Computed values

Calculations on interstitial Zn in alpha-Si₃N₄ with HSE06 yield a 0–0 transition energy for electron capture starting from charge state +2 of 3.42 eV, a relaxation energy for electron capture in charge state +2 of 1.05 eV, a mean phonon energy E_ph for capture of an electron by the +2 charge state of 65 meV, a lower bound on the HR factor for electron capture at charge +2 of 16.1, a classical CC-diagram barrier to nonradiative electron trapping by a defect of charge +2 of 1.33 eV and an emission peak energy for radiative electron capture in charge state +2 of 2.37 eV.
Calculations on N on Si's site in NaSi (space group C2/c) (site 8f at 0.06 0.2 0.69) with r2SCAN with HSE06 band edges yield a zero-phonon line (ZPL) for hole capture at q = -1 of 1.05 eV, a reorganization energy for hole capture by the q = -1 defect of 0.32 eV, a mean phonon energy ħω for hole capture at q = -1 of 30 meV, a classical barrier for nonradiative hole capture in charge state -1 of 0.43 eV, a vertical emission energy for radiative hole capture by the -1 state of 0.73 eV and a spectral width of the emission at T = 300 K (h⁺ capture, initial q = -1) of 0.32 eV.
Calculations on Rb vacancy in RbYO2 (space group R-3m) with r2SCAN with HSE06 band edges (remark: further charges may be stable) yield a 0–0 transition energy for electron capture starting from charge state 0 of 4.28 eV, a relaxation energy for electron capture in charge state 0 of 0.92 eV, a mean phonon energy E_ph for capture of an electron by the 0 charge state of 45 meV, a lower bound on the HR factor for electron capture at charge 0 of 20.6, a classical CC-diagram barrier to nonradiative electron trapping by a defect of charge 0 of 3.05 eV and an emission peak energy for radiative electron capture in charge state 0 of 3.36 eV.
With r2SCAN with HSE06 band edges, we obtain for S on F's site in LiTaF6 (space group R-3) (remark: further charges may be stable) a zero-phonon line (ZPL) for hole capture at q = -1 of 5.65 eV, a reorganization energy for hole capture by the q = -1 defect of 1.45 eV, a mean phonon energy ħω for hole capture at q = -1 of 55 meV, a lower bound to the Huang-Rhys S factor for hole capture at a centre in charge state -1 of 26.4 and a vertical emission energy for radiative hole capture by the -1 state of 4.20 eV.
With r2SCAN with HSE06 band edges, we obtain for N on O's site in TiSn9O20 (space group C2/m) (site 4i at 0.06 0 0.25) (remark: further charges may be stable) a zero-phonon line (ZPL) for hole capture at q = -1 of 2.16 eV, a reorganization energy for hole capture by the q = -1 defect of 1.08 eV, a mean phonon energy ħω for hole capture at q = -1 of 59 meV, a lower bound to the Huang-Rhys S factor for hole capture at a centre in charge state -1 of 18.4, a classical barrier for nonradiative hole capture in charge state -1 of 0.27 eV and a vertical emission energy for radiative hole capture by the -1 state of 1.08 eV.
With r2SCAN with HSE06 band edges, we obtain for P on Si's site in Cu3Ga3SiSe8 (space group P-4) a zero-phonon line (ZPL) for hole capture at q = 0 of 1.14 eV, a reorganization energy for hole capture by the q = 0 defect of 0.42 eV, a mean phonon energy ħω for hole capture at q = 0 of 16 meV, a lower bound to the Huang-Rhys S factor for hole capture at a centre in charge state 0 of 26.3, a classical barrier for nonradiative hole capture in charge state 0 of 0.30 eV and a vertical emission energy for radiative hole capture by the 0 state of 0.72 eV.
Calculations on a Li atom occupying an Y lattice site in cubic Y₂O₃ (space group No. 206) (site 8a: 0 0 0) with DD-RSH-CAM yield a 0–0 transition energy for electron capture starting from charge state -1 of 4.40 eV, a relaxation energy for electron capture in charge state -1 of 1.40 eV, a mean phonon energy E_ph for capture of an electron by the -1 charge state of 50 meV, a lower bound on the HR factor for electron capture at charge -1 of 28.2, a classical CC-diagram barrier to nonradiative electron trapping by a defect of charge -1 of 1.61 eV and an emission peak energy for radiative electron capture in charge state -1 of 3.00 eV.
With r2SCAN with HSE06 band edges, we obtain for a Ni atom occupying a Mg lattice site in Zn₃MgS₄ (space group No. 215) a zero-phonon line (ZPL) for hole capture at q = -1 of 2.56 eV, a reorganization energy for hole capture by the q = -1 defect of 0.29 eV, a mean phonon energy ħω for hole capture at q = -1 of 27 meV, a lower bound to the Huang-Rhys S factor for hole capture at a centre in charge state -1 of 11.0, a classical barrier for nonradiative hole capture in charge state -1 of 4.39 eV and a vertical emission energy for radiative hole capture by the -1 state of 2.27 eV.
With HSE06, we obtain for a Cd atom occupying a C lattice site in 4H-SiC (2b site (1/3, 2/3, 0.44)) (remark: further charges may be stable) a 0–0 transition energy for electron capture starting from charge state +2 of 1.71 eV, a relaxation energy for electron capture in charge state +2 of 0.25 eV, a mean phonon energy E_ph for capture of an electron by the +2 charge state of 75 meV, a lower bound on the HR factor for electron capture at charge +2 of 3.3, a classical CC-diagram barrier to nonradiative electron trapping by a defect of charge +2 of 2.14 eV and an emission peak energy for radiative electron capture in charge state +2 of 1.46 eV.
With r2SCAN with HSE06 band edges, we obtain for a N-on-Ga antisite defect in Ga₂₇As₂₆N (space group No. 1) (site 1a: 0.26 0.52 0.93) (remark: further charges may be stable) a 0–0 transition energy for electron capture starting from charge state +1 of 0.86 eV, a relaxation energy for electron capture in charge state +1 of 0.12 eV, a mean phonon energy E_ph for capture of an electron by the +1 charge state of 26 meV, a lower bound on the HR factor for electron capture at charge +1 of 4.7, a classical CC-diagram barrier to nonradiative electron trapping by a defect of charge +1 of 1.14 eV and an emission peak energy for radiative electron capture in charge state +1 of 0.74 eV.
With r2SCAN with HSE06 band edges, we obtain for an Al atom occupying a Mg lattice site in Nb₂MgO₆ (space group No. 60) (remark: further charges may be stable) a zero-phonon line (ZPL) for hole capture at q = 0 of 4.29 eV, a reorganization energy for hole capture by the q = 0 defect of 0.89 eV, a mean phonon energy ħω for hole capture at q = 0 of 80 meV, a lower bound to the Huang-Rhys S factor for hole capture at a centre in charge state 0 of 11.2, a classical barrier for nonradiative hole capture in charge state 0 of 3.25 eV and a vertical emission energy for radiative hole capture by the 0 state of 3.40 eV.
Calculations on a Ga-site vacancy in Ga₄GeSb₂Te (space group No. 121) with r2SCAN+rVV10 with HSE06 band edges yield a zero-phonon line (ZPL) for hole capture at q = -3 of 0.61 eV, a reorganization energy for hole capture by the q = -3 defect of 0.09 eV, a mean phonon energy ħω for hole capture at q = -3 of 18 meV, a lower bound to the Huang-Rhys S factor for hole capture at a centre in charge state -3 of 5.0, a classical barrier for nonradiative hole capture in charge state -3 of 0.75 eV and a vertical emission energy for radiative hole capture by the -3 state of 0.52 eV.
With r2SCAN+rVV10 with HSE06 band edges, we obtain for a Cd-site vacancy in Cd₂SeS (space group No. 156) (1b site (1/3, 2/3, 0.48)) (remark: further charges may be stable) a 0–0 transition energy for electron capture starting from charge state -1 of 0.70 eV, a relaxation energy for electron capture in charge state -1 of 0.35 eV, a mean phonon energy E_ph for capture of an electron by the -1 charge state of 15 meV, a lower bound on the HR factor for electron capture at charge -1 of 23.2, a classical CC-diagram barrier to nonradiative electron trapping by a defect of charge -1 of 0.08 eV and an emission peak energy for radiative electron capture in charge state -1 of 0.35 eV.
With r2SCAN with HSE06 band edges, we obtain for a N atom occupying an O lattice site in BaGeTeO₆ (space group No. 149) a zero-phonon line (ZPL) for hole capture at q = -1 of 2.98 eV, a reorganization energy for hole capture by the q = -1 defect of 1.16 eV, a mean phonon energy ħω for hole capture at q = -1 of 59 meV, a lower bound to the Huang-Rhys S factor for hole capture at a centre in charge state -1 of 19.7, a classical barrier for nonradiative hole capture in charge state -1 of 0.71 eV and a vertical emission energy for radiative hole capture by the -1 state of 1.82 eV.
With r2SCAN with HSE06 band edges, we obtain for Mg on Y's site in KBaYSi2O7 (space group P21/c) (remark: further charges may be stable) a 0–0 transition energy for electron capture starting from charge state 0 of 4.69 eV, a relaxation energy for electron capture in charge state 0 of 1.49 eV, a mean phonon energy E_ph for capture of an electron by the 0 charge state of 74 meV, a lower bound on the HR factor for electron capture at charge 0 of 20.0, a classical CC-diagram barrier to nonradiative electron trapping by a defect of charge 0 of 1.72 eV and an emission peak energy for radiative electron capture in charge state 0 of 3.20 eV.
Calculations on a N atom occupying an O lattice site in baghdadite (ZrCa₃Si₂O₉) (Wyckoff position 4e at (0.38, 0.61, 0.73)) with r2SCAN with HSE06 band edges yield a 0–0 transition energy for electron capture starting from charge state 0 of 4.13 eV, a relaxation energy for electron capture in charge state 0 of 1.37 eV, a mean phonon energy E_ph for capture of an electron by the 0 charge state of 80 meV, a lower bound on the HR factor for electron capture at charge 0 of 17.1 and an emission peak energy for radiative electron capture in charge state 0 of 2.76 eV.
Calculations on a N-site vacancy in CdC₄N₂H₄Cl₂ (space group No. 12) with r2SCAN+rVV10 with HSE06 band edges yield a zero-phonon line (ZPL) for hole capture at q = -1 of 2.71 eV, a reorganization energy for hole capture by the q = -1 defect of 0.60 eV, a mean phonon energy ħω for hole capture at q = -1 of 108 meV, a classical barrier for nonradiative hole capture in charge state -1 of 1.83 eV and a vertical emission energy for radiative hole capture by the -1 state of 2.10 eV.
With DD-RSH-CAM, we obtain for a Ge atom occupying a W lattice site in tungstenite (WS₂) (space group No. 194) (remark: further charges may be stable) a zero-phonon line (ZPL) for hole capture at q = -2 of 1.01 eV, a reorganization energy for hole capture by the q = -2 defect of 0.04 eV, a vertical emission energy for radiative hole capture by the -2 state of 0.97 eV and a spectral width of the emission at T = 300 K (h⁺ capture, initial q = -2) of 0.11 eV.
Calculations on a native Sn interstitial in SnB₄O₇ (space group No. 31) with r2SCAN with HSE06 band edges (remark: further charges may be stable) yield a 0–0 transition energy for electron capture starting from charge state +4 of 2.78 eV, a relaxation energy for electron capture in charge state +4 of 1.17 eV, a mean phonon energy E_ph for capture of an electron by the +4 charge state of 94 meV, a lower bound on the HR factor for electron capture at charge +4 of 12.4 and an emission peak energy for radiative electron capture in charge state +4 of 1.62 eV.
With r2SCAN with HSE06 band edges, we obtain for an In-site vacancy in InScAg₂O₄ (space group No. 164) (remark: further charges may be stable) a 0–0 transition energy for electron capture starting from charge state -2 of 0.88 eV, a relaxation energy for electron capture in charge state -2 of 0.46 eV, a mean phonon energy E_ph for capture of an electron by the -2 charge state of 46 meV, a lower bound on the HR factor for electron capture at charge -2 of 9.8, a classical CC-diagram barrier to nonradiative electron trapping by a defect of charge -2 of 0.10 eV and an emission peak energy for radiative electron capture in charge state -2 of 0.42 eV.
With r2SCAN+rVV10 with HSE06 band edges, we obtain for a S atom occupying a N lattice site in hexagonal BN (remark: The perfect crystal gains by a distortion that a defect or a carrier set off in another calculation, so it is probably unstable at 0 K, and these numbers are for the undistorted form) a zero-phonon line (ZPL) for hole capture at q = 0 of 3.93 eV, a reorganization energy for hole capture by the q = 0 defect of 0.55 eV, a mean phonon energy ħω for hole capture at q = 0 of 90 meV, a lower bound to the Huang-Rhys S factor for hole capture at a centre in charge state 0 of 6.1, a classical barrier for nonradiative hole capture in charge state 0 of 5.24 eV and a vertical emission energy for radiative hole capture by the 0 state of 3.39 eV.
Calculations on a native Sc interstitial in zircon-type ScAsO₄ with r2SCAN with HSE06 band edges yield a zero-phonon line (ZPL) for hole capture at q = -1 of 4.13 eV, a reorganization energy for hole capture by the q = -1 defect of 1.78 eV, a mean phonon energy ħω for hole capture at q = -1 of 31 meV, a classical barrier for nonradiative hole capture in charge state -1 of 0.78 eV, a vertical emission energy for radiative hole capture by the -1 state of 2.35 eV and a spectral width of the emission at T = 300 K (h⁺ capture, initial q = -1) of 0.75 eV.
With r2SCAN+rVV10 with HSE06 band edges, we obtain for a P atom occupying a S lattice site in β-GaS (space group No. 194) a 0–0 transition energy for electron capture starting from charge state 0 of 1.87 eV, a relaxation energy for electron capture in charge state 0 of 0.34 eV, a mean phonon energy E_ph for capture of an electron by the 0 charge state of 25 meV, a lower bound on the HR factor for electron capture at charge 0 of 13.6, a classical CC-diagram barrier to nonradiative electron trapping by a defect of charge 0 of 1.76 eV and an emission peak energy for radiative electron capture in charge state 0 of 1.54 eV.
With r2SCAN with HSE06 band edges, we obtain for interstitial Y in Y(CN2)F (space group P21/m) a 0–0 transition energy for electron capture starting from charge state +2 of 2.37 eV, a relaxation energy for electron capture in charge state +2 of 1.29 eV, an emission peak energy for radiative electron capture in charge state +2 of 1.09 eV and an emission FWHM at 300 K for electron capture in charge state +2 of 0.70 eV.
Calculations on a Si atom occupying a Ge lattice site in alpha-PbO2-type GeO₂ with r2SCAN with HSE06 band edges yield a 0–0 transition energy for electron capture starting from charge state +1 of 3.19 eV, a relaxation energy for electron capture in charge state +1 of 1.20 eV, a mean phonon energy E_ph for capture of an electron by the +1 charge state of 66 meV, a lower bound on the HR factor for electron capture at charge +1 of 18.1, a classical CC-diagram barrier to nonradiative electron trapping by a defect of charge +1 of 0.83 eV and an emission peak energy for radiative electron capture in charge state +1 of 1.99 eV.
With r2SCAN with HSE06 band edges, we obtain for a Si atom occupying a N lattice site in gamma-TaON (Wyckoff position 4i (0.05, 0, 0.86)) (remark: further charges may be stable) a zero-phonon line (ZPL) for hole capture at q = -1 of 2.76 eV, a reorganization energy for hole capture by the q = -1 defect of 0.46 eV, a mean phonon energy ħω for hole capture at q = -1 of 57 meV, a lower bound to the Huang-Rhys S factor for hole capture at a centre in charge state -1 of 8.0 and a vertical emission energy for radiative hole capture by the -1 state of 2.31 eV.
Calculations on a Te atom occupying an I lattice site in Tl₂Rb₃I₅ (space group No. 12) (Wyck. 2c, x/a = 0, y/b = 0, z/c = 0.5) with r2SCAN+rVV10 with HSE06 band edges yield a 0–0 transition energy for electron capture starting from charge state 0 of 2.23 eV, a relaxation energy for electron capture in charge state 0 of 0.50 eV, a mean phonon energy E_ph for capture of an electron by the 0 charge state of 9 meV, a lower bound on the HR factor for electron capture at charge 0 of 59.1, a classical CC-diagram barrier to nonradiative electron trapping by a defect of charge 0 of 1.48 eV and an emission peak energy for radiative electron capture in charge state 0 of 1.73 eV.
With r2SCAN with HSE06 band edges, we obtain for a Se-on-Al antisite defect in Al₃AgAs₂Se₂ (space group No. 115) (Wyckoff position 1d (0, 0, 0.5)) a zero-phonon line (ZPL) for hole capture at q = -1 of 1.12 eV, a reorganization energy for hole capture by the q = -1 defect of 0.24 eV, a mean phonon energy ħω for hole capture at q = -1 of 23 meV, a lower bound to the Huang-Rhys S factor for hole capture at a centre in charge state -1 of 10.2, a classical barrier for nonradiative hole capture in charge state -1 of 0.83 eV and a vertical emission energy for radiative hole capture by the -1 state of 0.88 eV.
With r2SCAN+rVV10 with HSE06 band edges, we obtain for Sb on Al's site in Al4Sb3As (space group P-43m) (remark: further charges may be stable) a zero-phonon line (ZPL) for hole capture at q = 0 of 0.86 eV, a reorganization energy for hole capture by the q = 0 defect of 0.11 eV, a mean phonon energy ħω for hole capture at q = 0 of 27 meV, a lower bound to the Huang-Rhys S factor for hole capture at a centre in charge state 0 of 4.0, a classical barrier for nonradiative hole capture in charge state 0 of 1.35 eV and a vertical emission energy for radiative hole capture by the 0 state of 0.75 eV.
With r2SCAN with HSE06 band edges, we obtain for a N atom occupying an O lattice site in Ba₃As₂P₄O₁₆ (space group No. 15) (8f site at (0.16, 0.43, 0.34)) a 0–0 transition energy for electron capture starting from charge state 0 of 4.33 eV, a relaxation energy for electron capture in charge state 0 of 1.18 eV, a mean phonon energy E_ph for capture of an electron by the 0 charge state of 76 meV, a lower bound on the HR factor for electron capture at charge 0 of 15.4, a classical CC-diagram barrier to nonradiative electron trapping by a defect of charge 0 of 2.11 eV and an emission peak energy for radiative electron capture in charge state 0 of 3.15 eV.
Calculations on interstitial O in In6MoO12 (space group R-3) with r2SCAN with HSE06 band edges yield a 0–0 transition energy for electron capture starting from charge state -1 of 1.86 eV, a relaxation energy for electron capture in charge state -1 of 1.19 eV, a mean phonon energy E_ph for capture of an electron by the -1 charge state of 59 meV and a classical CC-diagram barrier to nonradiative electron trapping by a defect of charge -1 of 0.10 eV.
With r2SCAN+rVV10 with HSE06 band edges, we obtain for Ga on Al's site in Sr2GaAlSe5 (space group Cmc21) a zero-phonon line (ZPL) for hole capture at q = -1 of 1.96 eV, a reorganization energy for hole capture by the q = -1 defect of 0.51 eV, a mean phonon energy ħω for hole capture at q = -1 of 20 meV, a lower bound to the Huang-Rhys S factor for hole capture at a centre in charge state -1 of 26.2, a classical barrier for nonradiative hole capture in charge state -1 of 1.04 eV and a vertical emission energy for radiative hole capture by the -1 state of 1.45 eV.